Simulation summary

Pd2InF7 in C2/c
functional: r2SCAN
cell volume V: 608.4 Å³
number of formula units Z: 4
volume per atom: 15.21 Å³

In4GaP2Sb3 in R3m, no. 160
functional: HSE06
cell volume V (hexagonal axes): 898.6 Å³
number of formula units Z: 3

SbOF in P4/nmm, no. 129
functional: PBE
cell volume V (6 atoms): 85.92 Å³

Sr8Ni in Fm-3m, no. 225
functional: r2SCAN
cell volume (36 atoms): 1803 Å³

La2BiO4Cl in P4/mmm, no. 123
functional: r2SCAN
cell volume V: 153.5 Å³
number of atoms in the cell: 8

AgMgCl3 in Cmcm, no. 63
functional: r2SCAN
unit-cell volume (Z = 4): 415.4 Å³
volume per atom: 20.77 Å³

AgZn in P4/mmm, no. 123
functional: MACE-MPA-0 (machine-learned potential)
cell volume: 32.18 Å³
number of formula units Z: 1

PdAu2Zn2 in R-3m, no. 166
functional: r2SCAN
unit-cell volume (hexagonal axes, Z = 3): 231.9 Å³

ordered PbS0.5Se0.5 in P3m1, no. 156
functional: MACE-MPA-0 (machine-learned potential)
volume of the conventional unit cell (4 atoms): 118.0 Å³

Cu2S in P43212, no. 96
functional: r2SCAN
volume of the conventional unit cell (12 atoms): 174.5 Å³
volume per atom: 14.54 Å³

BaCu2Ga in R-3m, no. 166
functional: PBE
unit cell volume (hexagonal axes, 12 atoms): 280.1 Å³

Cd2Hg3S4Se in Imm2, no. 44
functional: MACE-MPA-0 (machine-learned potential)
unit-cell volume: 551.2 Å³
number of formula units Z: 2